Calculated properties

With r2SCAN+rVV10, we obtain for TiMnRu4Sb2 (P4/mmm) a density of 10.36 g/cm³, a cohesive energy of 5.51 eV/atom and a states at Fermi level of 0.214 per eV per atom.
With r²SCAN, we obtain for MoNi4 (I4/m) a density of 9.70 g/cm³, an energy above competing phases of 6 meV/atom, a cohesive energy of 4.89 eV/atom and a states at Fermi level of 1.06 per eV per atom.
Calculations on HfCoGe (P-62m) with r²SCAN yield a density of 11.31 g/cm³, an energy above competing phases of -70 meV/atom, a cohesive energy of 5.62 eV/atom and a states at Fermi level of 0.24 per eV per atom.
Calculations on LiTaSe3 (C2) with r²SCAN yield a density of 6.00 g/cm³, an energy above competing phases of -1 meV/atom and a cohesive energy of 4.43 eV/atom.
With PBEsol, we obtain for BaLi3 (Fm-3m) a density of 2.005 g/cm³, a mean distance to the nearest neighbour of 3.491 Å, a lattice constant a of 8.061 Å, a mean distance from Ba to its 8 nearest neighbours of 3.491 Å and a mean distance from Li to its 8 nearest neighbours of 3.491 Å.
Calculations on CsPbZrF7 (C2/m) with r²SCAN yield a density of 5.01 g/cm³ and a cohesive energy of 4.98 eV/atom.
Calculations on NaFeSe2 (Pna21) with r2SCAN+rVV10 yield a density of 4.01 g/cm³ and a cohesive energy of 3.60 eV/atom.
Calculations on MnPtI6 (R-3) with r2SCAN+U+rVV10 yield a density of 6.35 g/cm³ and an energy above competing phases of 97 meV/atom.
With r2SCAN+rVV10, we obtain for TlCuTe2 (I-42d) a density of 7.04 g/cm³, an energy above competing phases of 44 meV/atom, a cohesive energy of 3.01 eV/atom and a states at Fermi level of 0.05 per eV per atom.
Calculations on double perovskite NaBa2ReO6 with r²SCAN yield a density of 6.74 g/cm³, an energy above competing phases of -99 meV/atom and a cohesive energy of 5.52 eV/atom.
Calculations on NaMoSe2 (P-1) with r²SCAN yield a density of 5.73 g/cm³, an energy above competing phases of 82 meV/atom and a cohesive energy of 3.77 eV/atom.
With r²SCAN, we obtain for LuAlF6 (Pn-3) a density of 4.49 g/cm³, an energy above competing phases of 30 meV/atom and a cohesive energy of 5.75 eV/atom.